Simulation summary

Within r²SCAN with HSE06 band edges, Li vacancy in KLi4NbO5 (P-1) (site 2i at 0.16 -0.0 0.38) (remark: further charges may be stable) is found to have a (0/-) CTL above the VBM of 1.56 eV and a (0/-) CTL below the CBM of 4.04 eV.
P substituting for S in Cs2Ni3S4 (P63/mmc, hexagonal) (at (0, 0, 0.15) on a 4e lattice site) was studied in r²SCAN+rVV10 with HSE06 band edges, where its (+/0) CTL above the VBM equals 0.60 eV, its (+/0) CTL below the CBM equals 1.78 eV, its (0/-) CTL above the VBM equals 1.38 eV and its (0/-) CTL below the CBM equals 1.00 eV.
P substituting for Si in Mg3Al2Si3O12 (Ia-3d, cubic) was studied in r²SCAN with HSE06 band edges, where its (+/0) CTL above the VBM equals 5.78 eV and its (+/0) CTL below the CBM equals 1.27 eV.
Within HSE06 hybrid DFT, Br on S's site in AgBiP2S6 (P-1) (site 2i at 0.18 0.82 0.08) is found to have a (+/-) CTL above the VBM of 1.58 eV and a (+/-) CTL below the CBM of 0.34 eV.
Within HSE06 hybrid DFT, the O vacancy in Li2CaGeO4 (lithium calcium germanate) (I-42m, tetragonal) (remark: further charges may be stable) is found to have a (2+/+) CTL above the VBM of 2.33 eV, a (2+/+) CTL below the CBM of 3.84 eV, a (+/0) CTL above the VBM of 2.51 eV and a (+/0) CTL below the CBM of 3.66 eV.
A Cd self-interstitial in CdCN2 (cadmium cyanamide) (R-3m, rhombohedral) was studied in HSE06 hybrid DFT (remark: further charges may be stable), where its (2+/0) CTL above the VBM equals 1.17 eV and its (2+/0) CTL below the CBM equals 2.46 eV.
Mo on Ta's site in Ba4Ta2O9 (P63/m) was studied in r²SCAN with HSE06 band edges, where its (+/0) CTL above the VBM equals 3.48 eV, its (+/0) CTL below the CBM equals 2.10 eV, its (0/-) CTL above the VBM equals 4.32 eV, its (0/-) CTL below the CBM equals 1.27 eV, its (-/2-) CTL above the VBM equals 4.75 eV and its (-/2-) CTL below the CBM equals 0.84 eV.
Within r²SCAN+rVV10 with HSE06 band edges, Al substituting for Zn in MgZnSe2 (I-42d, tetragonal) is found to have a (+/0) CTL above the VBM of 3.02 eV and a (+/0) CTL below the CBM of 0.04 eV.
O substituting for F in orthorhombic yttrium fluoride (Pnma, orthorhombic) (multiplicity 4, Wyckoff letter c, fractional position 0.48, 0.25, 0.91) was studied in DD-RSH-CAM, where its (+/0) CTL above the VBM equals 4.58 eV, its (+/0) CTL below the CBM equals 8.98 eV, its (0/-) CTL above the VBM equals 7.01 eV and its (0/-) CTL below the CBM equals 6.55 eV.
The Rh vacancy in Ti2RhIrAs2 (Pm, monoclinic) (on the 1a site, fractional coordinates 0.19, 0, 0.56) was studied in DD-RSH-CAM (remark: further charges may be stable), where its (+/0) CTL above the VBM equals 0.81 eV, its (+/0) CTL below the CBM equals 0.75 eV, its (0/-) CTL above the VBM equals 0.83 eV and its (0/-) CTL below the CBM equals 0.73 eV.
N substituting for O in monoclinic double perovskite Sr2InNbO6 (at (0.19, 0.21, 0.46) on a 4e lattice site) was studied in HSE06 hybrid DFT (remark: further charges may be stable), where its (3+/2+) CTL above the VBM equals 1.51 eV, its (3+/2+) CTL below the CBM equals 3.76 eV, its (2+/-) CTL above the VBM equals 1.83 eV and its (2+/-) CTL below the CBM equals 3.45 eV.
Within r²SCAN with HSE06 band edges, F substituting for O in LiGaSi2O6 clinopyroxene (C2/c, monoclinic) (Wyckoff position 8f (0.13, 0.26, 0.67)) (remark: The perfect crystal gains by a distortion that a defect or a carrier set off in another calculation, so it is probably unstable at 0 K, and these numbers are for the undistorted form) is found to have a (+/0) CTL above the VBM of 5.15 eV and a (+/0) CTL below the CBM of 1.36 eV.